Task: estimate the GGA-PBEsol result for ordered Cd0.25Zn0.5Hg0.25S0.25Te0.75 in No. 38.
Answer: cell volume V (16 atoms) 457.9 Å³

Task: estimate the r²SCAN result for PtSbTb in No. 216.
Answer: volume of the unit cell (Z = 4) 286.2 Å³

Q: What does r2SCAN+SOC give for ordered Ta4Al0.5Ga0.5Ge in No. 89?
A: The cell volume V is 201.3 Å³, the number of atoms in the cell is 12 and the volume per atom is 16.78 Å³.

Task: estimate the GGA-PBE result for Pb2HfRuO6 in C2/m.
Answer: cell volume 268.1 Å³ and number of formula units Z 2

Task: estimate the r2SCAN+rVV10 result for F6O8Rb in No. 2.
Answer: volume of the unit cell 212.6 Å³ and number of atoms in the cell 15

Task: estimate the GGA-PBEsol result for Al2PtTi in No. 11.
Answer: cell volume 120.0 Å³ and number of atoms in the cell 8

Q: What does GGA-PBEsol give for CrAg2 in Cmcm (remark: not the ground state)?
A: The volume of the conventional unit cell (Z = 4) is 195.5 Å³ and the volume per atom is 16.29 Å³.

Task: estimate the GGA-PBE result for C5HfSi4 in No. 160.
Answer: conventional cell volume (hexagonal axes, 30 atoms) 346.2 Å³ and volume per atom 11.54 Å³

Task: estimate the HSE result for CsYMnCl6 in P-31m.
Answer: cell volume V (18 atoms) 602.1 Å³

Q: What does LDA give for Ge3Si7 in No. 44?
A: The volume of the conventional unit cell is 411.6 Å³, the number of formula units Z is 2 and the volume per atom is 20.58 Å³.

Task: estimate the PET-OMat-S (machine-learned potential) result for FOP in No. 92.
Answer: cell volume 199.2 Å³ and number of atoms in the cell 12

Task: estimate the GGA-PBE result for Al2LaO6Sc in No. 121.
Answer: conventional cell volume 208.5 Å³ and number of formula units Z 2

Task: estimate the r²SCAN result for Ge3LaRu4W in No. 107.
Answer: unit cell volume (Z = 4) 603.0 Å³

Task: estimate the GGA-PBE result for GdY in R-3m (remark: not the ground state).
Answer: volume of the conventional unit cell (hexagonal axes) 194.6 Å³, number of formula units Z 3 and volume per atom 32.43 Å³

Task: estimate the r²SCAN result for MgSc2F8 in Amm2.
Answer: volume of the unit cell (Z = 2) 335.7 Å³

Task: estimate the r²SCAN result for B3NP2 in No. 44.
Answer: cell volume 115.4 Å³ and number of formula units Z 2